When a Ta vacancy defect in alumotantite (TaAlO<sub>4</sub>) is calculated with r2SCAN with HSE06 band edges, the charge-state transition level (-3/-4) referenced to the VBM is 1.99 eV, the charge-state transition level (-3/-4) under the CBM is 2.96 eV, the charge-state transition level (-4/-5) referenced to the VBM is 2.06 eV and the charge-state transition level (-4/-5) under the CBM is 2.90 eV.
When a Se vacancy defect in Ga<sub>2</sub>BaSe<sub>4</sub> [Cccm] (at fractional coordinates (0.24, 0.91, 0), position 8l) is calculated with DD-RSH-CAM, the charge-state transition level (+2/+1) referenced to the VBM is 1.45 eV, the charge-state transition level (+2/+1) under the CBM is 2.00 eV, the charge-state transition level (+1/0) referenced to the VBM is 1.62 eV, the charge-state transition level (+1/0) under the CBM is 1.82 eV, the charge-state transition level (0/-1) referenced to the VBM is 3.25 eV and the charge-state transition level (0/-1) under the CBM is 0.20 eV.
We ran r2SCAN+rVV10 with HSE06 band edges on Ni on Bi's site in Bi2Se3 [C2/m] (site 4i at 0.02 0 0.29) and found that its charge-state transition level (+1/0) referenced to the VBM is 0.09 eV, its charge-state transition level (+1/0) under the CBM is 0.76 eV, its charge-state transition level (0/-1) referenced to the VBM is 0.41 eV and its charge-state transition level (0/-1) under the CBM is 0.43 eV.
When Li replacing Zn in SnZnCu<sub>2</sub>SeS<sub>3</sub> [P1] is calculated with r2SCAN with HSE06 band edges, the charge-state transition level (0/-1) referenced to the VBM is 0.06 eV and the charge-state transition level (0/-1) under the CBM is 1.10 eV.